Calculated properties

[r²SCAN+DMFT at 600 K with a fixed double counting] Zr2Ta8Mn9 (I4/mmm, #139), double counting: fixed, bands: r2scan, kelvin: 600: magnetic ions' share of the states at the poorer edge of the gap by DMFT, taken as 0 if there is no gap or a wide band sets it = 0.00 %, electronic heat capacity coefficient by DMFT = 44 mJ/(mol K²)
[r²SCAN+DMFT at 600 K with a fixed double counting] Ti4Mn5NiSi2 (Amm2, #38), double counting: fixed, bands: r2scan, kelvin: 600: magnetic ions' share of the states at the poorer edge of the gap by DMFT, taken as 0 if there is no gap or a wide band sets it = 0.00 %, electronic heat capacity coefficient by DMFT = 46 mJ/(mol K²)
[PBEsol+DMFT at 600 K with a fixed double counting] Ca5Ni16H19 (P4/mmm), double counting: fixed, bands: pbesol, kelvin: 600: magnetic ions' share of the states at the poorer edge of the gap by DMFT, taken as 0 if there is no gap or a wide band sets it = 0.00 %, electronic heat capacity coefficient by DMFT = 104 mJ/(mol K²)
[PBEsol+DMFT at 600 K with a fixed double counting] V3Ni2Si (Fd-3m), double counting: fixed, bands: pbesol, kelvin: 600: magnetic ions' share of the states at the poorer edge of the gap by DMFT, taken as 0 if there is no gap or a wide band sets it = 0.00 %, electronic heat capacity coefficient by DMFT = 45.0 mJ/(mol K²)
[r²SCAN+DMFT at 600 K with a fixed double counting] Ti2ReIr (P4/mmm, #123): magnetic ions' share of the states at the poorer edge of the gap by DMFT, taken as 0 if there is no gap or a wide band sets it = 0.00 %, electronic heat capacity coefficient by DMFT = 2.4 mJ/(mol K²)
[r²SCAN+DMFT at 600 K with a fixed double counting] V-phase Ti4Ni4Si7: magnetic ions' share of the states at the poorer edge of the gap by DMFT, taken as 0 if there is no gap or a wide band sets it = 0.00 %, electronic heat capacity coefficient by DMFT = 15.5 mJ/(mol K²)
[PBEsol+DMFT at 600 K with a fixed double counting] ZrTiVMn3 (P4mm): magnetic ions' share of the states at the poorer edge of the gap by DMFT, taken as 0 if there is no gap or a wide band sets it = 0.00 %, electronic heat capacity coefficient by DMFT = 46.8 mJ/(mol K²)
[PBEsol+DMFT at 600 K with a fixed double counting] HfVFeC (I4mm, #107), double counting: fixed, bands: pbesol, kelvin: 600: magnetic ions' share of the states at the poorer edge of the gap by DMFT, taken as 0 if there is no gap or a wide band sets it = 0.00 %, electronic heat capacity coefficient by DMFT = 20.8 mJ/(mol K²)
[PBEsol+DMFT at 600 K with a fixed double counting] TmCoGa3 (Pnma) (remark: 4f levels left out): magnetic ions' share of the states at the poorer edge of the gap by DMFT, taken as 0 if there is no gap or a wide band sets it = 0.00 %, electronic heat capacity coefficient by DMFT = 5.95 mJ/(mol K²)
[PBEsol+DMFT at 600 K with a fixed double counting] Ni5Pd2 (Ibam, #72): magnetic ions' share of the states at the poorer edge of the gap by DMFT, taken as 0 if there is no gap or a wide band sets it = 0.00 %, electronic heat capacity coefficient by DMFT = 177.8 mJ/(mol K²)
[PBEsol+DMFT at 600 K with a fixed double counting] La3NiSn2 (Pnma, #62): magnetic ions' share of the states at the poorer edge of the gap by DMFT, taken as 0 if there is no gap or a wide band sets it = 0.00 %, electronic heat capacity coefficient by DMFT = 18.36 mJ/(mol K²)
[PBEsol+DMFT at 600 K with a fixed double counting] Ni2Rh7 (P-31m, #162): magnetic ions' share of the states at the poorer edge of the gap by DMFT, taken as 0 if there is no gap or a wide band sets it = 0.00 %, electronic heat capacity coefficient by DMFT = 50.49 mJ/(mol K²)
[PBEsol+DMFT at 600 K with a fixed double counting] Zr2NiP2 (P63/mmc): magnetic ions' share of the states at the poorer edge of the gap by DMFT, taken as 0 if there is no gap or a wide band sets it = 0.00 %, electronic heat capacity coefficient by DMFT = 1.615 mJ/(mol K²)
[PBEsol+DMFT at 600 K with a fixed double counting] Ti2NbC3 (Immm, #71): magnetic ions' share of the states at the poorer edge of the gap by DMFT, taken as 0 if there is no gap or a wide band sets it = 0.00 %, electronic heat capacity coefficient by DMFT = 4.44 mJ/(mol K²)
[PBEsol+DMFT at 600 K with a fixed double counting] Cr4CH3 (Pm-3m, #221), double counting: fixed, bands: pbesol, kelvin: 600: magnetic ions' share of the states at the poorer edge of the gap by DMFT, taken as 0 if there is no gap or a wide band sets it = 0.00 %, electronic heat capacity coefficient by DMFT = 22.4 mJ/(mol K²)
[r²SCAN+DMFT at 600 K with a fixed double counting] TbTiSi (P4/nmm, #129) (remark: 4f levels left out): magnetic ions' share of the states at the poorer edge of the gap by DMFT, taken as 0 if there is no gap or a wide band sets it = 0.00 %, electronic heat capacity coefficient by DMFT = 10.29 mJ/(mol K²)